Calculated properties

Within r2SCAN, Ag1 Bi2 O6 Rh1 (R3) is found to have an EFG tensor eigenvalue V_zz for Ag of 4.92 ×10²¹ V/m², an EFG asymmetry parameter η at the Ag site of 0.00, an EFG tensor eigenvalue V_zz for Rh of 0.43 ×10²¹ V/m² and an EFG asymmetry parameter η at the Rh site of 0.00.
Ca6IrPt (P-31c) was studied in r2SCAN (remark: metallic, and in good metals electrons carry most of the heat), where its K/G equals 1.84, its speed of sound (longitudinal) equals 3.47 km s⁻¹, its transverse acoustic velocity equals 1.95 km s⁻¹, its average sound velocity equals 2.17 km s⁻¹, its Θ_D equals 199 K and its κ_min equals 0.39 W m⁻¹ K⁻¹.
Within r2SCAN+rVV10, Mo1 S3 Se1 W1 (R3m) is found to have a V/N of 18.7 Å^3/atom.
As1 Co1 O4 (Imma) was studied in HSE06, where its computed E_g (direct) equals 4.53 eV and its computed band gap including spin-orbit coupling equals 4.19 eV.
LiBeInBr4 (P21/m) was studied in r2SCAN+rVV10, where its average Bader volume of Li equals 4.2 Å³, its average Bader volume of Be equals 2.1 Å³, its average Bader volume of In equals 30.6 Å³ and its average Bader volume of Br equals 37.3 Å³.
Within r2SCAN+rVV10, C2H6CdCl2N10 (P21/c) is found to have a 1s orbital population per H atom (occupied states) of 0.5, an occupied H 1s band centre relative to the VBM of -8.02 eV, a 3p orbital population per Cl atom (occupied states) of 5.7 and an occupied Cl 3p band centre relative to the VBM of -1.33 eV.
Hf1 Na2 Pb3 S6 (C2/m) was studied in r2SCAN, where its formation energy equals -1.16 eV atom⁻¹.
Ca2AlF8 (C2/m) was studied in r2SCAN, where its minimum aluminum–fluorine bond distance d_min equals 1.79 Å and its minimum calcium–fluorine bond distance d_min equals 2.26 Å.
Ca10 O3 Sb4 (I4/mmm) was studied in r2SCAN, where its average Bader volume of Ca equals 14.5 Å³, its average Bader volume of Sb equals 51.7 Å³ and its average Bader volume of O equals 16.1 Å³.
Cs1 F6 Ga3 O6 Se2 (P63mc) was studied in r2SCAN, where its electron DOS mass m_de equals 11 m₀, its electron effective density of states (Nc) at 300 K equals 9.5e+20 per cm³, its gap to the next-higher conduction band equals 0.00 eV, its m_h* equals 16 m₀, its effective hole mass for density of states calculations equals 13 m₀ and its N_V (300 K) equals 1.1e+21 per cm³.
Within r2SCAN + SOC, electrons in the conduction band of ordered MoSe0.5S1.5 (P-6m2) (remark: The undoped crystal's own electrons and holes change the coefficient by 10 μV/K or more up to 10¹⁹ per cm³ at 900 K, and the second set's often at heavier doping and lower temperature too. Those values hang on the gap, and on giving electrons and holes the same relaxation time. r2SCAN usually makes a gap too narrow) is found to have a Seebeck coefficient S at T = 300 K and doping concentration 1e+18 cm⁻³ of -576 μV K⁻¹, a Seebeck coefficient S at T = 300 K and doping concentration 1e+19 cm⁻³ of -378 μV K⁻¹, a Seebeck coefficient S at T = 300 K and doping concentration 1e+20 cm⁻³ of -182 μV K⁻¹ and a Seebeck coefficient S at T = 300 K and doping concentration 1e+21 cm⁻³ of -57 μV K⁻¹.
O on S's site in Ga2S3 (Imm2) (site 2a at 0 0 0.24, in the growth that favours it most) was studied in r2SCAN with HSE06 band edges, where its defect formation enthalpy with the Fermi energy at midgap equals 0.49 eV.